LaMo2Ga2C (P4/mmm, tetragonal) was studied in DFT (r2SCAN), where its crystallographic density D_x equals 7.725 g/cm^3, its mean nearest-neighbour (NN) spacing equals 2.391 angstrom, its a-axis length equals 4.207 angstrom, its length of lattice vector c equals 5.858 angstrom and its average Ga-site bond length (5 nearest neighbors) equals 2.650 angstrom.
Within DFT (r2SCAN), ScMnP (P4/nmm, tetragonal) is found to have a crystallographic density D_x of 4.70 g/cm^3, an energy relative to competing phases of 54 meV/atom, a cohesive energy (E_coh) of 4.62 eV per atom and a density of states at the Fermi level of 0.33 per eV per atom.